Computed values

formula  space group  theory  remark  result
double perovskite MoFeCa2O6  -  PBEsol  -  conventional cell volume (20 atoms) 225.5 Å³
InN  P42/mnm  AM05  -  cell volume V (8 atoms) 130.0 Å³
trigonal Se  P3221  LDA  doubtful: it relaxed to a cell whose proportions differ from the given one's by over 8%  cell volume V (3 atoms) 71.96 Å³; volume per atom 23.99 Å³
NaNpH2Cl8  P-1  r2SCAN+rVV10  -  cell volume 300.1 Å³; number of atoms in the cell 12; volume per atom 25.01 Å³
TlMnCrO4  P21/m  r2SCAN+rVV10  -  volume of the unit cell (14 atoms) 188.6 Å³; volume per atom 13.47 Å³
Rh6CrV  P6_3/mmc  r2SCAN  -  unit-cell volume (Z = 2) 215.4 Å³
C49 ZrSi2  -  r2SCAN  -  volume of the conventional unit cell (12 atoms) 201.1 Å³
Fe  Fm-3m  vdW-DF-cx  doubtful  unit cell volume (4 atoms) 39.90 Å³
Au2ScYO6  P2/m  SevenNet-0 (machine-learned potential)  -  unit cell volume 141.3 Å³; number of atoms in the cell 10; volume per atom 14.13 Å³
GdI3O9  P2_1/c  CHGNet 0.3.0 (machine-learned potential)  -  unit cell volume (Z = 4) 828.6 Å³; volume per atom 15.93 Å³
CdCaBaAs2  Cmc2_1  PET-MAD-S 1.6 (machine-learned potential)  -  cell volume V 567.5 Å³; number of formula units Z 4
Na2SiO3  Cmc21  r2SCAN+rVV10  -  unit cell volume 302.2 Å³; number of formula units Z 4